Simulation summary

DFT-LDA predicts that SbMnSe3 (C2/m) has a net magnetic moment of 0.00 μB per formula unit.
r2SCANh predicts that ScIn$_{23}$Al$_{8}$P$_{32}$ (P-42m, tetragonal) has a net magnetic moment of 0.00 μB per formula unit.
r2SCAN meta-GGA gives MnCo$_{2}$Pd (P4mm, tetragonal) (remark: another spin order may be lower) a net magnetic moment of 7.81 μB per formula unit.
r2SCAN meta-GGA gives K2La2USe5 (R-3m) (remark: the magnetic order is undecided) a net magnetic moment of 2.95 μB per formula unit.
r2SCAN meta-GGA gives Pd$_{6}$Ag$_{3}$Sb (C2/m, monoclinic) a net magnetic moment of 0.00 μB per formula unit.
r2SCAN+rVV10 predicts that Li$_{2}$FeGaTe$_{4}$ (P-4m2, tetragonal) has a net magnetic moment of 0.00 μB per formula unit.
DFT (PBE) predicts that VMn$_{3}$O$_{8}$ (C2/m, monoclinic) (remark: doubtful; another spin order may be lower) has a net magnetic moment of 3.64 μB per formula unit.
WC predicts that SrFeCO$_{2}$ (P4/mmm, tetragonal) (remark: another spin order may be lower) has a net magnetic moment of 1.66 μB per formula unit.